{"compound": "tetragonal Ba2AgAl7", "space_group": "#115", "method": "r2SCAN meta-GGA", "plasma energy [eV]": 3.50, "root-mean-square Fermi velocity [×10⁵ m/s]": 5.57, "interconnect figure of merit ρλ [×10⁻¹⁶ Ω m²]": 24.1, "minimum plasma energy ħω_p [eV]": 2.39, "largest principal value of ω_p [eV]": 3.93, "resistivity scaling figure of merit ρλ for the best axis [×10⁻¹⁶ Ω m²]": 19.9}